Simulation summary

Formula  Symmetry  Case  Functional  Remark  Result  lab value
Nd5Zn4Cl2  I4/mmm  -  r²SCAN+rVV10  -  B0 58 GPa  -
Pb3Zn2S3Te2  R3m, rhombohedral  -  r2SCAN  -  mean atomic volume 25.1 Å3/atom  -
Hf(10-10) (P6_3/mmc) grown on 4H SiC(10-10)  -  -  r²SCAN+rVV10  this method failed a lab check: work of separation  interfacial work of separation 4.37 J/m²  -
pyrite-type TiO2  Pa-3, cubic  -  PET-MAD-S 1.6 (machine-learned potential)  -  highest zone-center phonon frequency of the computed cell 683.7 1/cm  -
Ti4Ir2Pd3  C2/m, monoclinic  -  r2SCAN  metallic, and in good metals electrons carry most of the heat  K/G 3.82; longitudinal wave velocity 4.89 km/s; shear wave velocity 2.15 km/s; average acoustic velocity 2.43 km/s; Debye temperature TD 292 K; theoretical minimum κL 0.83 W m⁻¹ K⁻¹  -
spinel ZnMn2O4  -  600 K  r²SCAN+U  -  phonon thermal conductivity (κph) 8.8 W m⁻¹ K⁻¹; κL (isotopically pure) 8.8 W m⁻¹ K⁻¹; polycrystalline lattice thermal conductivity (100 nm grain size) 5.9 W m⁻¹ K⁻¹; thermal diffusivity α (lattice only) 2.5 mm²/s; volumetric specific heat at constant volume 3.55 MJ/(m³ K); Cv-weighted anharmonic phonon linewidth as % of frequency 3.1  -
LaInAl3  Imma  -  r2SCAN  -  mean atomic volume 22.2 Å3/atom  -
ScMgIn  P-62m, hexagonal  -  r2SCAN  -  Sc 3d electron count per atom (filled states) 1.8; barycentre of the filled part of the Sc 3d band referenced to the Fermi energy -1.47 eV; In 5s electron count per atom (filled states) 1.4; barycentre of the filled part of the In 5s band referenced to the Fermi energy -6.11 eV; In 5p electron count per atom (filled states) 3.4; barycentre of the filled part of the In 5p band referenced to the Fermi energy -2.15 eV  -
Ca2AgGaF8  Cmmm, orthorhombic  -  r2SCAN  -  rigidity modulus 20.3 GPa; Young's modulus (Y) 55.7 GPa; Poisson ratio 0.38; crystallographic density Dx 3.87 g/cm³; bulk modulus B 74.3 GPa; AU 4.2  -
rock-salt MgSe  -  -  the RPA on formation and cohesion (on r²SCAN's orbitals)  -  RPA cohesive energy 3.40 eV per atom; formation energy from exact exchange plus RPA correlation (EXX+RPA) -1.527 eV per atom  formation enthalpy -272 kJ/mol (NaCl type (B1), 298 K); MgSe (phase not stated): cohesive energy 662 kJ/mol, or 3.43 eV per atom (heats of formation)
Nb2C  Pbcn, orthorhombic  -  r2SCAN  -  plasma frequency 2.65 eV; RMS Fermi velocity 3.18 ×10⁵ m/s; product of resistivity and mean free path 23.8 ×10⁻¹⁶ Ω m²; smallest intraband plasma frequency 2.39 eV; plasma frequency along the direction where it is highest 2.84 eV; best-axis ρλ 21.2 ×10⁻¹⁶ Ω m²  -
Rb2OsCl5F  I4mm, tetragonal  -  r²SCAN+rVV10  -  mean Bader basin volume V_Bader of Rb 26.8 Å^3; mean Bader basin volume V_Bader of Os 13.3 Å^3; mean Bader basin volume V_Bader of Cl 29.0 Å^3; mean Bader basin volume V_Bader of F 18.1 Å^3  -
HgF2(110) (Fm-3m) grown on AlSb(110) (F-43m), lattice match 2  -  -  r²SCAN+rVV10  -  interfacial work of separation 2.55 J/m²; shortest nearest-neighbor distance across the interface 1.68 Å  -
TiIrZnAl  F-43m, cubic  [111] axis strained uniaxially by -3%  Hartree-Fock  -  calculated minimum vertical band gap 6.212 eV  -
MgInGaSe4  I-4  -  r²SCAN+rVV10  -  avg. Bader charge (Mg) 1.64 e; avg. Bader charge (In) 1.14 e; avg. Bader charge (Ga) 1.08 e; avg. Bader charge (Se) -0.97 e  -
ZnBeSi2N4  Pc, monoclinic  temperature: 300, grain: 50  r2SCAN  -  lattice thermal conductivity κL in the c direction at room temperature from the phonon BTE with the r2SCAN functional 40.44 W m⁻¹ K⁻¹; r2SCAN lattice thermal conductivity for 50 nm grains normalized to the bulk value at room temperature 25.7 %  -
C5H7N3O4  P-1, triclinic  -  r²SCAN+rVV10  -  nearest-neighbour bond length d(H–O) 1.02 Å; nearest-neighbour bond length d(H–N) 1.04 Å; nearest-neighbour bond length d(C–H) 1.08 Å; nearest-neighbour bond length d(C–O) 1.23 Å; nearest-neighbour bond length d(O–N) 1.23 Å; nearest-neighbour bond length d(C–N) 1.32 Å  -
xenotime ErPO4  -  Mn_Er center, under the most favorable growth conditions for the defect  r²SCAN with HSE06 band edges  -  defect formation energy ΔHD,q (q = -1, EF = EV) 3.33 eV; defect formation energy ΔHD,q (q = -2, EF = EV) 11.71 eV; defect formation energy ΔHD,q (q = -3, EF = EV) 18.95 eV; defect formation energy ΔHD,q (q = -4, EF = EV) 26.86 eV  -
Bi2MgZrO6  R3, rhombohedral  -  r2SCAN  -  K/G 2.51; longitudinal wave velocity 4.12 km/s; shear wave velocity 2.10 km/s; average acoustic velocity 2.35 km/s; Debye temperature TD 293 K; theoretical minimum κL 0.81 W m⁻¹ K⁻¹  -
CuTaS3  Pnma, orthorhombic  -  r2SCAN  -  root-mean-square displacement of Cu along one axis at 298 K 0.101 Å; root-mean-square displacement of Ta along one axis at 298 K 0.082 Å; root-mean-square displacement of S along one axis at 298 K 0.088 Å  -
BaSrIn4  P-6m2  -  r2SCAN  -  mean Bader basin volume V_Bader of Ba 28.9 Å^3; mean Bader basin volume V_Bader of Sr 21.1 Å^3; mean Bader basin volume V_Bader of In 34.8 Å^3  -
Pd8Au2Al  C2/m, monoclinic  -  r2SCAN  -  resistivity × MFP, worst axis 15.2 ×10⁻¹⁶ Ω m²  -
CoNi4Cu3  Cmmm, orthorhombic  -  HISS  doubtful  mean atomic volume 12.2 Å3/atom  -
Ba3CaRhO6  R-3c  -  r2SCAN  -  root-mean-square displacement of Ba along one axis at 0 K 0.036 Å; root-mean-square displacement of Ca along one axis at 0 K 0.045 Å; root-mean-square displacement of Rh along one axis at 0 K 0.031 Å; root-mean-square displacement of O along one axis at 0 K 0.059 Å  -